compound & symmetry & method & result \\
\hline
MnCo & Pm3̄m & r²SCAN & unit cell volume (Z = 1) 22.92 Å³; volume per atom 11.46 Å³ \\
ordered Hf₀.₅Ti₀.₅Se₂ & C2 & r2SCAN+D3(BJ) & volume of the unit cell (48 atoms) 1131 Å³; volume per atom 23.57 Å³ \\
CeHTe & P6̄m2 & r²SCAN & unit-cell volume (Z = 1) 66.69 Å³ \\
ZnCu₂Ge₂ & Cmmm & r²SCAN & unit cell volume 327.0 Å³; number of atoms in the cell 20 \\